Calculated properties

Hg2PbS2Se (C2, No. 5); HSE06+D3; unit-cell volume: 592.8 Å³; number of formula units Z: 4; volume per atom: 24.70 Å³
cesium uranium oxide (Cs4UO5) (I4, No. 79); r2SCAN; unit-cell volume: 487.0 Å³; number of atoms in the cell: 20; volume per atom: 24.35 Å³
D023 zirconium trialuminide; PBEsol; unit-cell volume (16 atoms): 273.1 Å³
Ba2CrSbO6 (Fm-3m); r2SCAN; unit-cell volume: 524.1 Å³; number of atoms in the cell: 40; volume per atom: 13.10 Å³